Calculated properties

Within DFT-PBE, L12 Pt3Sn in Pm-3m, #221 is found to have a cell volume of 67.65 Å³ and a number of atoms in the cell of 4.
Within DFT-PBEsol, tetragonal V4Os3Co intermetallic in P4/mmm, #123 is found to have a cell volume of 103.1 Å³, a number of atoms in the cell of 8 and a volume per atom of 12.88 Å³.
Within DFT (r2SCAN), rhombohedral Hf2Fe3As2 (hafnium iron arsenide) in R3m, #160 is found to have a conventional cell volume (hexagonal axes, 21 atoms) of 298.6 Å³.
hexagonal zirconium digermanide in P6_222, #180 was studied in DFT (r2SCAN), where its cell volume V (9 atoms) equals 162.9 Å³ and its volume per atom equals 18.11 Å³.
Bi2S3 in Pnma was studied in r2SCAN+D4, where its volume of the conventional unit cell equals 479.8 Å³ and its number of formula units Z equals 4.
cubic MgNi2Al intermetallic in Fm-3m, #225 was studied in DFT (LDA), where its unit cell volume (16 atoms) equals 194.0 Å³ and its volume per atom equals 12.12 Å³.
monoclinic MgW3O8 (magnesium tungsten oxide) in C2/m, #12 was studied in r2SCAN+U, where its cell volume V (24 atoms) equals 272.6 Å³ and its volume per atom equals 11.36 Å³.
Nb8Al in Fmmm was studied in DFT (r2SCAN), where its unit cell volume (Z = 4) equals 641.1 Å³.
rhombohedral Cd3ZnS2Te2 in R3m, #160 was studied in DFT-PBEsol, where its cell volume V (hexagonal axes) equals 664.3 Å³ and its number of atoms in the cell equals 24.
ScBN2 in Amm2 was studied in DFT (LDA), where its cell volume V (8 atoms) equals 73.91 Å³.
Within DFT (r2SCAN), tetragonal MgMnRu2 intermetallic in P4/mmm, #123 is found to have a unit-cell volume of 56.44 Å³ and a number of formula units Z of 1.
C18H15ClF3NO in P1 was studied in DFT (LDA), where its unit cell volume equals 363.8 Å³, its number of formula units Z equals 1 and its volume per atom equals 9.329 Å³.
MgZn3O4 in Cc was studied in DFT-PBEsol, where its unit cell volume equals 379.5 Å³ and its number of formula units Z equals 4.
tetragonal La3Si2 (lanthanum silicide) in P4/mbm, #127 was studied in AM05, where its unit-cell volume (Z = 2) equals 267.8 Å³.
Within r2SCAN+rVV10, cubic Co2CrAl intermetallic in Fm-3m, #225 is found to have a unit cell volume of 180.5 Å³ and a number of formula units Z of 4.
Within r2SCAN+rVV10, Ag2ZnBe3Al2Te8 in P-4 is found to have a unit-cell volume (16 atoms) of 430.2 Å³.
orthorhombic ZrIrSi (zirconium iridium silicide) in Pnma, #62 was studied in DFT-PBEsol, where its volume of the conventional unit cell equals 189.3 Å³ and its number of formula units Z equals 4.
orthorhombic La6PtAg5 intermetallic in Cmmm, #65 was studied in DFT (r2SCAN), where its unit cell volume (24 atoms) equals 650.6 Å³.
Within PET-OMat-S (machine-learned potential), PbSi2C3 in I-4m2 is found to have a cell volume of 153.7 Å³ and a number of atoms in the cell of 12.
tetragonal Ba2Zr2N5 (barium zirconium nitride) in P4/mmm, #123 was studied in DFT (LDA), where its unit cell volume equals 150.4 Å³, its number of atoms in the cell equals 9 and its volume per atom equals 16.71 Å³.
Within PET-OMat-S (machine-learned potential), trigonal Ti6Al2N (titanium aluminum nitride) in P-3m1, #164 is found to have a unit-cell volume of 136.5 Å³ and a number of formula units Z of 1.
triclinic GaSbSSe3 in P1, #1 was studied in PET-OMat-S+D3(BJ) (machine-learned potential), where its unit cell volume (Z = 1) equals 160.1 Å³.
tetragonal KNiCoTe2 (potassium nickel cobalt telluride) in I-4m2, #119 was studied in r2SCAN+rVV10, where its unit cell volume (10 atoms) equals 237.2 Å³.
Within DFT (r2SCAN), tetragonal Mn5Co3Sb4 (manganese cobalt antimonide) in P-42m, #111 is found to have a cell volume (12 atoms) of 207.7 Å³.